Task: estimate the r2SCAN + spin-orbit coupling result for Rh2LaO6 (P-31m, No. 162).
Answer: orbital moments (spins along c, Rh) 0.049 μB and orbital moments (spins along [1 −1 0], Rh) 0.064 μB

Task: estimate the r2SCAN result for PtNb5Ta6 (Immm, No. 71).
Answer: width of hyperbolic range 0.00 eV and mean interband ε2 from 800 to 2500 nm 48

Q: What does r2SCAN+rVV10 give for C12H13NO3 (P21, No. 4)?
A: The nearest neighbours (C–H) is 1.08 Å, the nearest neighbours (C–O) is 1.21 Å, the nearest neighbours (C–N) is 1.34 Å and the nearest neighbours (C–C) is 1.39 Å.

Task: estimate the r2SCAN+SOC result for Ti2Te (P63/mmc).
Answer: density of states within about 0.2 eV of the Fermi level 0.717 states/eV per atom

Q: What does r2SCAN give for AuPtHf (I4mm, No. 107)?
A: The states at the Fermi level per eV per atom of its element (Hf 5d) is 0.44, the states at the Fermi level per eV per atom of its element (Pt 5d) is 0.13 and the states at the Fermi level per eV per atom of its element (Au 5d) is 0.030.

Q: What does r2SCAN give for AlNb4C3 MAX phase?
A: The mean interband ε2 from 800 to 2500 nm is 20.

Q: What does r2SCAN give for Rh2Ni3B2 (C2/m, No. 12)?
A: The resistivity times mean free path along worst axis is 9.96 ×10⁻¹⁶ Ω m².

Task: estimate the r2SCAN+rVV10 result for Pm2TlLiS4 (Cmcm, No. 63) (remark: 4f levels left out).
Answer: energy above hull 17 meV/atom, density 5.28 g/cm³ and formation energy with spin-orbit coupling -1.852 eV/atom

Q: What does r2SCAN give for tin-119 Mössbauer spectra of Sn4Ir3NiSr2 (P-4m2, No. 115)?
A: The mean isomer shift against CaSnO3 or SnO2 is 1.63 mm/s.

Q: What does r2SCAN + spin-orbit coupling give for p-type transport in CdHgS2 (P3m1, No. 156) (remark: The undoped crystal's own electrons and holes change the coefficient by 10 μV/K or more up to 10¹⁸ per cm³ at 600 K and up to 10¹⁹ at 900 K, and the second set's often at heavier doping and lower temperature too. Those values, of which some even have their sign reversed, hang on the gap, and on giving electrons and holes the same relaxation time. r2SCAN usually makes a gap too narrow. HSE06 gives these bands a gap of 1.17 eV)?
A: The highest power factor over relaxation time (300 K) is 8.0 ×10¹⁰ W/(m K² s), the highest power factor over relaxation time (600 K) is 27 ×10¹⁰ W/(m K² s) and the highest power factor over relaxation time (900 K) is 48 ×10¹⁰ W/(m K² s).

Q: What does r2SCAN+U shifted to the HSE06 gap give for FeTlFr2F6 (Fm-3m, No. 225)?
A: The refractive index at long wavelengths is 1.68, the electronic permittivity is 2.83, the refractive index at 589 nm is 1.71, the Abbe number is 37, the onset of direct absorption at 1 per μm is 4.98 eV and the theoretical onset above band gap is 0.89 eV.

Task: estimate the r2SCAN + spin-orbit coupling result for p-type transport in CaO2 (C2/c, No. 15).
Answer: Seebeck coefficient at 300 K (doping 1e+18 per cm³) 743 μV/K, Seebeck coefficient at 300 K (doping 1e+19 per cm³) 545 μV/K, Seebeck coefficient at 300 K (doping 1e+20 per cm³) 348 μV/K and Seebeck coefficient at 300 K (doping 1e+21 per cm³) 162 μV/K

Task: estimate the r2SCAN result for Sc6SiP2Se3 (C2/m, No. 12).
Answer: nearest neighbours (Sc–P) 2.62 Å, nearest neighbours (Sc–Si) 2.64 Å and nearest neighbours (Sc–Se) 2.77 Å

Q: What does r2SCAN+U give for monoclinic NiNaO2 (T = 300 K)?
A: The lattice thermal conductivity is 17 W/(m K), the isotopically pure lattice thermal conductivity is 18 W/(m K), the lattice thermal conductivity in 100 nm grains is 13 W/(m K), the lattice thermal diffusivity is 5.3 mm²/s, the isochoric heat capacity is 3.27 MJ/(m³ K) and the heat capacity weighted anharmonic linewidth percent of frequency is 1.6.

Q: What does mBEEF give for BaLaCoRuO6 (I-4)?
A: The theoretical band gap is 0.00 eV.

Task: estimate the r2SCAN result for Ag3Mg6Sr2 (P-62m, No. 189).
Answer: nearest neighbours (Mg–Ag) 2.75 Å and nearest neighbours (Sr–Ag) 3.50 Å

Task: estimate the r2SCAN result for InAg5Sr (I-4m2, No. 119).
Answer: bulk modulus 71 GPa

Task: estimate the r2SCAN result for Al2PtTi3C (Fd-3m, No. 227).
Answer: states at the Fermi level 0.85 per eV per atom

Q: What does r2SCAN give for Au2CuPt (P4/mmm, No. 123)?
A: The mean Bader charge (Pt) is -0.25 e, the mean Bader charge (Cu) is 0.47 e and the mean Bader charge (Au) is -0.11 e.

Task: estimate the r2SCAN result for Sn2PtBa (Cmcm, No. 63).
Answer: electrons per atom (filled shells, Ba 5p) 6.0, band centre from the Fermi level (filled shells, Ba 5p) -14.10 eV, electrons per atom (filled shells, Pt 5d) 9.1, band centre from the Fermi level (filled shells, Pt 5d) -3.49 eV, electrons per atom (filled shells, Sn 5s) 1.6 and band centre from the Fermi level (filled shells, Sn 5s) -7.29 eV

Task: estimate the HSE06 + spin-orbit coupling result for TaScN2 (P63/mmc, No. 194).
Answer: electron effective mass 0.35 m_e

Q: What does r2SCAN + spin-orbit coupling give for RuNaF6 (R-3, No. 148)?
A: The magnetic anisotropy constant is -0.28 MJ/m³ and the magnetic anisotropy energy is -0.20 meV per magnetic atom.

Q: What does r2SCAN give for Rh3Cu (I4/mmm, No. 139)?
A: The resistivity at 300 K is 12.2 μΩ cm.

Q: What does r2SCAN give for PdRa3NaO6 (R-3c, No. 167)?
A: The formation energy is -1.93 eV/atom.